{"compound": "Ca₂SnS₄", "space_group": "Pbam, no. 55", "method": "r²SCAN+rVV10, Reuss's bound at 300 K", "r2SCAN-calculated K_Reuss at 300 K [GPa]": 59.9}